Calculated properties

Compound & Symmetry & System & Theory & Result \\
\hline
Rb₄Fe₂S₅ & #2 & - & r²SCAN+rVV10 & electron effective mass m_n* (density of states) 18 m_e; effective density of states in the conduction band at 300 K 2e+21 per cm³; separation between the lowest conduction band and the next one of the same spin 0.08 eV; effective mass of a hole (m*_h) 9.7 m_e; DOS effective mass m*_DOS (holes) 8.0 m_e; effective DOS N_v (T = 300 K) 5.6e+20 per cm³ \\
ScTe₂ & #12 & Ti_{Sc} defect, on 1 of 10 sublattice sites & PET-OMAD-S (machine-learned potential) & substitution energy 1.1 eV \\
BaZnGeSe₄ & #40 & (110) surface, terminated by 2 Se over BaZnGe & r²SCAN+rVV10 & γ_surf 0.4 J/m² \\
Ba₃Pd₂As₂ & #71 & - & r²SCAN+rVV10 & ε′(633 nm) 11; Im(ε) at 633 nm 11 \\
AgTa₂S₄ & #164 & - & r²SCAN+rVV10 & ε′(633 nm) 10; Im(ε) at 633 nm 3.1 \\
Tl3BSe3 & P21/m & electrons & HSE06 + spin-orbit coupling & peak relaxation-time-normalized power factor at 300 K 9.6 ×10¹⁰ W/(m K² s); peak relaxation-time-normalized power factor at 600 K 23 ×10¹⁰ W/(m K² s); peak relaxation-time-normalized power factor at 900 K 38 ×10¹⁰ W/(m K² s) \\
ordered In₀.₅Ga₀.₅Te & #156 & biaxially strained by +1.2% in the (0001) plane & r²SCAN+D3(BJ) & minimum optical phonon frequency ω_min at the Γ point (imaginary modes negative) 16.76 cm^-1 \\
RuAg₄ & #166 & - & r²SCAN+rVV10 & atomic volume 16 A^3/atom \\
Li₄CuCo₅O₁₂ & #12 & - & r²SCAN+U & electron effective mass along [100] 9.7 m_e; m_e* along b 35 m_e \\
TiWCo₆ & #65 & - & r²SCAN & Ti 3d PDOS per atom integrated over occupied states 3.0; mean energy of the filled titanium 3d states measured from the Fermi level -2.64 eV; W 5d PDOS per atom integrated over occupied states 5.0; mean energy of the filled tungsten 5d states measured from the Fermi level -3.79 eV; Co 3d PDOS per atom integrated over occupied states 7.9; mean energy of the filled cobalt 3d states measured from the Fermi level -2.15 eV \\
AgInTe2 & I-42d & interstitial In & r²SCAN+rVV10 with HSE06 band edges & (+/0) defect level above the top of the valence band 0.98 eV; donor ionization energy (+/0) 0.01 eV \\
Li₄TaNb₃O₁₂ & #146 & Ti_{Ta} defect, under the most favorable growth conditions for the defect & r²SCAN with HSE06 band edges & defect formation energy ΔH_D,q (q = 0, E_F = E_V) 1.92 eV; defect formation energy ΔH_D,q (q = -1, E_F = E_V) 2.98 eV \\